Calculated properties

Sn2GaMnS5 (space group Cmc2_1, #36) by r2SCAN+rVV10 → elastic constant (C11) 110 GPa, elastic constant (C12) 22.2 GPa, elastic constant (C13) 35.0 GPa, elastic constant (C22) 22.7 GPa, elastic constant (C23) 12.1 GPa, elastic constant (C33) 44.5 GPa
AlFe6Mn (space group Cmmm, #65) by DFT-r2SCAN → formation energy -0.03 eV per atom